Computed values

Calculations on intermetallic MgCoZn2 (space group I4/mmm) with r2SCAN yield a product of resistivity and electron mean free path along the least favourable axis of 25.7 ×10⁻¹⁶ Ω m² and a charge-current spin polarization P_j of 92 %. Calculations on an oxygen vacancy in hafnium tin oxide Hf3SnO8 (space group P2) (Wyckoff 2e, fractional coordinates (0.23, 0.92, 0.33), defect formation energy minimized over allowed chemical potentials) with r²SCAN with HSE06 band edges (remark: further charges may be stable) yield a formation energy (charge +2, Fermi level at VBM) of -3.64 eV, a formation energy (charge +1, Fermi level at VBM) of -0.82 eV and a formation energy (charge 0, Fermi level at VBM) of 1.91 eV. With r2SCAN, we obtain for a film of crystalline MoWN2 on amorphous HfO2 (remark: a learned potential made the glass; this method failed its lab check) a metal gate effective work function of 4.530 eV. Calculations on intermetallic SrPdSn2 (space group Cmcm) with r2SCAN yield an unscreened intraband plasma energy of 4.75 eV, a smallest eigenvalue of the unscreened plasma frequency tensor of 3.90 eV, a lowest bulk plasmon energy of 11.78 eV, a plasmonic quality factor −ε_1/ε_2 at 633 nm of 0.15, an α_s (opaque sample) of 45 % and a luminous transmittance T_lum for a 10 nm thin film of 38 %. With r²SCAN+rVV10, we obtain for a SrGeTeO6(11-22)/Ag5SbS4(110) stack a work of separation W_sep of 0.70 J m-2, a shortest distance across the interface of 2.16 angstrom and an interface dipole potential step ΔV of -0.18 eV. With r2SCAN, we obtain for TiRhGa (space group P63/mmc) an occupation n_4p per Ga atom of 2.4 and a Ga 4p-band center vs. E_F (occupied states) of -3.29 eV. Calculations on the calcium indium arsenide CaIn2As (space group Amm2) with r²SCAN+rVV10 yield an As 4p-band center vs. E_F (occupied states) of -2.66 eV. Calculations on intermetallic Mg2AgBi (space group P4/mmm) with r2SCAN yield a reflectance at 450 nm of 60 %, a reflectance at 550 nm of 61 %, a reflectance at 633 nm of 65 % and a reflectance at 650 nm of 66 %. Calculations on the zinc aluminum tin oxide ZnAl2SnO6 (space group R3) (R3 ordering, 77% unlike pairs) with HSE06 yield a calculated band gap E_g of 4.81 eV. With r2SCAN, we obtain for Ga2SbBi (space group I-42d) a bulk modulus K of 48 GPa. With r²SCAN with HSE06 band edges, we obtain for Li vacancy in Li4P2S6 (space group P-3m1) (site 6h at 0.33 0 0.5) (remark: further charges may be stable) an emission FWHM at 300 K for electron capture in charge state 0 of 0.43 eV. With BEEF-vdW, we obtain for PbMg2Cl6 (space group P-31m) (+1.12% shear strain between [1-100] and [11-20]) an E_onset (α = 10 μm⁻¹) of 4.429 eV, a reflectivity at 589 nm of 10.60 %, a real refractive index (589 nm) of 1.965, an optical extinction coefficient at a wavelength of 589 nm of 0.000, a real refractive index (193 nm) of 1.193 and an optical extinction coefficient at a wavelength of 193 nm of 0.519. Calculations on intermetallic YCo2Zn(11-20) (space group R3m) (6.0-Å-thick slab) with PBEsol yield a work function Φ of 4.05 eV. With r²SCAN+rVV10, we obtain for ScPTe (space group Pmmn) a DOS at the Fermi level of 0.34 per eV per atom. With r2SCAN, we obtain for F on O's site next to F on O's site in alpha-Al2O3 (space group R-3c) a metastable (+2/+1) thermodynamic transition level above the valence band edge of 6.13 eV, a metastable (+1/0) thermodynamic transition level above the valence band edge of 5.63 eV, a metastable (0/-1) thermodynamic transition level above the valence band edge of 6.91 eV and a metastable (-1/-2) thermodynamic transition level above the valence band edge of 7.00 eV. Calculations on nickel replacing tantalum in KNaSmTaO5 (space group P4/nmm) (in the growth limit that most favours this defect) with r²SCAN with HSE06 band edges (remark: further charges may be stable) yield a formation energy (E_F = E_g/2) of 0.83 eV. With r2SCAN, we obtain for the calcium iridium germanide CaIr4Ge2 (space group P42/mnm) a calculated band gap E_g of 0.00 eV. Calculations on the barium silver bromide BaAg2Br8 (space group I422) (+2% strain along the [110] axis, no transverse cell relaxation) with PBEsol (remark: without LO-TO splitting) yield a maximum zone-center phonon frequency (no LO-TO splitting) of 215 cm-1. With r²SCAN+rVV10, we obtain for the barium indium thorium chloride BaIn2ThCl8 (space group Pmmm) an energy above the hull (EAH) of 62 meV/atom, a cohesive energy of 4.15 eV per atom, a density ρ of 4.01 g/cm³ and a formation energy E_f calculated with spin–orbit coupling (SOC) of -2.119 eV per atom. With PBEsol, we obtain for Ti4Pt4Sn3Si (space group P-43m) an atomic volume of 18.7 Å^3/atom. With r²SCAN shifted to the HSE06 gap, we obtain for K2Sn(SO4)2 (space group R-3m) an ordinary refractive index at 589 nm of 1.79 and a refractive index at 589 nm for light polarized along c of 1.76. With r2SCAN, we obtain for the lanthanum sulfide La10S19 (space group P42/n) a frequency ω of the strongest infrared-active mode of 182 cm-1, an intensity of the strongest infrared line of 2697 km/mol, an IR intensity summed over all modes of 13526 km/mol and a largest ω_LO among the polar modes of 410 cm-1. With r2SCAN, we obtain for Hf2CS MAX phase (space group P63/mmc) a density ρ of 11.21 g/cm³, an E_hull (compound itself excluded from the hull) of -45 meV/atom, a cohesive energy of 7.31 eV per atom and a density of states at the Fermi level of 0.14 per eV per atom. Calculations on BaY(PO4)2 (space group C2/m) with r2SCAN yield a calculated lowest direct bandgap of 0.91 eV.